DFT results

compound & space group & system & theory & remark & result \\
\hline
TcMn2B & Pnma & double counting: fixed, bands: pbesol, kelvin: 600 & PBEsol+DMFT at 600 K with a fixed double counting, paramagnetic & - & charge gap of the paramagnetic DMFT solution 0.0 eV; DMFT mass enhancement 2.47; γ per formula unit (DMFT) 33.7 mJ/(mol K²); largest long-time local moment (z component, paramagnetic DMFT) 1.19 μ_B; maximum DMFT instantaneous local moment √⟨m_z²⟩ 2.34 μ_B \\
LaNi2GeH & Cmcm & - & r²SCAN+DMFT at 600 K with a fixed double counting, paramagnetic & - & charge gap of the paramagnetic DMFT solution 0.0 eV; DMFT mass enhancement 1.22; γ per formula unit (DMFT) 5.5 mJ/(mol K²); maximum DMFT instantaneous local moment √⟨m_z²⟩ 0.99 μ_B; largest long-time local moment (z component, paramagnetic DMFT) 0.06 μ_B \\
Ti6MnAs & Pm-3 & double counting: fixed, bands: pbesol, kelvin: 600 & PBEsol+DMFT at 600 K with a fixed double counting, paramagnetic & - & charge gap of the paramagnetic DMFT solution 0.0 eV; DMFT mass enhancement 1.72; γ per formula unit (DMFT) 61.9 mJ/(mol K²); DMFT local moment m_loc on long timescales 1.77 μ_B; DMFT instantaneous local magnetic moment 2.65 μ_B \\
Mg2FePdGe2 & P4/nmm & double counting: fixed, kelvin: 600 & PBEsol+DMFT at 600 K with a fixed double counting, paramagnetic & - & charge gap of the paramagnetic DMFT solution 0.0 eV; DMFT mass enhancement 3.00; γ per formula unit (DMFT) 37.3 mJ/(mol K²); largest long-time local moment (z component, paramagnetic DMFT) 1.64 μ_B; maximum DMFT instantaneous local moment √⟨m_z²⟩ 2.26 μ_B \\
YMgCo4 & F-43m & double counting: fixed, bands: r2scan, kelvin: 600 & r²SCAN+DMFT at 600 K with a fixed double counting, paramagnetic & - & charge gap of the paramagnetic DMFT solution 0.0 eV; largest long-time local moment (z component, paramagnetic DMFT) 0.43 μ_B; maximum DMFT instantaneous local moment √⟨m_z²⟩ 1.46 μ_B \\
AgCu2O4 & I4_1/a & double counting: following, bands: r2scan, kelvin: 600 & r²SCAN+DMFT at 600 K with no U on the anions, paramagnetic & - & charge gap of the paramagnetic DMFT solution 0.0 eV; DMFT mass enhancement 1.04; γ per formula unit (DMFT) 12.3 mJ/(mol K²); largest long-time local moment (z component, paramagnetic DMFT) 0.08 μ_B; maximum DMFT instantaneous local moment √⟨m_z²⟩ 0.76 μ_B \\
Mg2Ir12Si7 & P-6 & - & PBEsol+DMFT at 600 K with a fixed double counting, paramagnetic & - & charge gap of the paramagnetic DMFT solution 0.0 eV; DMFT mass enhancement 1.08; γ per formula unit (DMFT) 13.5 mJ/(mol K²); maximum DMFT instantaneous local moment √⟨m_z²⟩ 1.28 μ_B; largest long-time local moment (z component, paramagnetic DMFT) 0.06 μ_B \\
LuTh3Cr8Al6C6 & Cm & double counting: fixed, bands: pbesol, kelvin: 600 & PBEsol+DMFT at 600 K with a fixed double counting, paramagnetic & - & charge gap of the paramagnetic DMFT solution 0.0 eV; DMFT mass enhancement 1.77; γ per formula unit (DMFT) 95.4 mJ/(mol K²); largest long-time local moment (z component, paramagnetic DMFT) 0.85 μ_B; maximum DMFT instantaneous local moment √⟨m_z²⟩ 2.18 μ_B \\
YMnCoSi2 & I-4m2 & double counting: fixed, kelvin: 600 & r²SCAN+DMFT at 600 K with a fixed double counting, paramagnetic & - & charge gap of the paramagnetic DMFT solution 0.0 eV; maximum DMFT instantaneous local moment √⟨m_z²⟩ 2.61 μ_B \\
Er6MnTe2 & P-62m & - & r²SCAN+DMFT at 600 K with a fixed double counting, paramagnetic & 4f levels left out; 4f moments left out & charge gap of the paramagnetic DMFT solution 0.0 eV; DMFT mass enhancement 1.30; γ per formula unit (DMFT) 24.8 mJ/(mol K²); maximum DMFT instantaneous local moment √⟨m_z²⟩ 2.37 μ_B; largest long-time local moment (z component, paramagnetic DMFT) 1.10 μ_B \\
L10 NiPd & P4/mmm & double counting: fixed, bands: r2scan, kelvin: 600 & r²SCAN+DMFT at 600 K with a fixed double counting, paramagnetic & - & charge gap of the paramagnetic DMFT solution 0.0 eV; largest long-time local moment (z component, paramagnetic DMFT) 0.52 μ_B; maximum DMFT instantaneous local moment √⟨m_z²⟩ 1.04 μ_B \\
manganese disilicide & C2/m & - & PBEsol+DMFT at 600 K with a fixed double counting, paramagnetic & - & charge gap of the paramagnetic DMFT solution 0.0 eV; maximum DMFT instantaneous local moment √⟨m_z²⟩ 1.76 μ_B; largest long-time local moment (z component, paramagnetic DMFT) 0.00 μ_B \\